Simulation summary

NiPtSi2 in P21/m, neutral Pt monovacancy, under platinum-rich conditions | r2SCAN meta-GGA | unrelaxed formation energy E_f 3.12 eV
Zr–Nb–Al–O glass (18.2 at.% Zr, 8.3 at.% Nb, 6.6 at.% Al and 66.9 at.% O) | r2SCAN+rVV10 (remark: a learned potential made the glass) | harmonic lattice specific heat C_V at 100 K 0.183 J g⁻¹ K⁻¹ | harmonic lattice specific heat C_V at 150 K 0.293 J g⁻¹ K⁻¹ | harmonic lattice specific heat C_V at 200 K 0.381 J g⁻¹ K⁻¹ | harmonic lattice specific heat C_V at 250 K 0.447 J g⁻¹ K⁻¹ | harmonic lattice specific heat C_V at 300 K 0.496 J g⁻¹ K⁻¹ | harmonic lattice specific heat C_V at 400 K 0.560 J g⁻¹ K⁻¹
Bi3InMo2O12 in C2/c | r2SCAN meta-GGA | calculated smallest direct gap 3.22 eV | calculated band-gap energy (incl. SOC) 3.03 eV
Au3Ag2Zn in Cmmm, -0.5% strain applied along the [100] axis | r2SCAN meta-GGA | calculated E_gap 0.00 eV
P63/mmc AuSn(10-11)/F-43m ZnTe(100) contact | r2SCAN+rVV10 with HSE06 band edges (remark: this method failed a lab check: a barrier's change between two metals on one substrate) | Schottky barrier height for electrons 1.47 eV | Schottky barrier height for holes 0.567 eV
Nb2S9 in P-1, Cl substituting for S, lattice site 2i, frac. coords [0.4, 0.09, 0.21] | HSE06 hybrid DFT | trap level E_t − E_v (0/−1) 0.63 eV | trap depth E_c − E_t (0/−1) 1.41 eV
monolayer GaTe on graphite | r2SCAN+rVV10 | unrelaxed work of separation W_sep 0.267 J m-2 | interlayer distance 3.65 Å | WF of the contact 4.31 eV | VL shift on addition of the two-dimensional layer 0.254 eV
GeAsTe glass (atomic ratio Ge:As:Te = 6:39:55) | r2SCAN+rVV10 (remark: a learned potential made the glass) | density 5.336 g cm⁻³ | Young's modulus E 20.636 GPa | average coordination number Z 2.573 | bond length averaged over all bonds 2.640 Å | ΔE_f 0.104 eV/atom
chalcopyrite MgGeSb2 | HSE06 hybrid DFT | calculated E_gap 1.00 eV
Bi3O2S3 in I4/mmm, O vacancy | r2SCAN+rVV10 with HSE06 band edges | trap level E_t − E_v (+2/+1) 0.84 eV | trap depth E_c − E_t (+2/+1) 0.00 eV | trap level E_t − E_v (+1/0) 0.84 eV | trap depth E_c − E_t (+1/0) 0.00 eV
CH4BaN6O4 in P-1 | r2SCAN with spin–orbit coupling | energy separation of the spin-split valence bands 0.00 meV | valence-band linear Rashba/Dresselhaus spin-splitting coefficient 0.00 eV Å | conduction-band spin splitting 0.00 meV | SOC-induced spin-splitting parameter α (conduction band) 0.00 eV Å
LaY7O12 in C2/c, Zr substituting for Y, 4b (0 0.5 0), allowed μ_i giving the lowest defect E_form | r2SCAN with HSE06 band edges (remark: further charges may be stable) | defect formation energy with E_F halfway between the VBM and CBM -1.21 eV